Computed values

Si_(1−x)Ge_x (x = 33%) doped with 10^19.85 cm⁻³ Ga and grown at 900 °C; VASP (PBEsol with hybrid band edges); log₁₀ of the free-hole density n_h in cm⁻³ 19.85; common logarithm of the compensating charge per cubic centimetre 14.79; log₁₀ of the solute saturation concentration in cm⁻³ 19.99; thermodynamic supersaturation -0.0720 eV
Ge, doped with 10^20.45 cm⁻³ Ga and 10^20.7 cm⁻³ Sn, grown at 900 °C; HSE (25% exact exchange in Si, 33% in Ge) defect energies in mass action; log₁₀ of the free-hole density n_h in cm⁻³ 20.45; log₁₀ of the solute saturation concentration in cm⁻³ 20.72
GaSb with a GaAs content of 20% and zinc doping of 10^19.2 cm⁻³, for a growth temperature of 550 °C and an anion share of 0.42; our DFT code (r2SCAN); log₁₀ of the free-hole density n_h in cm⁻³ 19.20; acceptor energy level 0.0130 eV; thermodynamic supersaturation -0.611 eV
crystal of SnS with sodium doping of 10^19.6 per cm³, thermally annealed at 350 °C following 500 °C growth at anion share 1 under hydrogen at 10^−4 bar; our DFT code (r2SCAN) (remark: hydrogen from H2 or its compound with the anion, whichever gives it the lower chemical potential); log₁₀ of the free-hole density n_h in cm⁻³ 20.08; common logarithm of the compensating charge per cubic centimetre 13.6; log₁₀ of the solute saturation concentration in cm⁻³ 20.48; thermodynamic supersaturation -0.252 eV